Compound; Symmetry; Theory; Unit cell volume [Å³]; Number of atoms in the cell
B19 CdAu; Pmma; DFT-PBEsol; 72.77; 4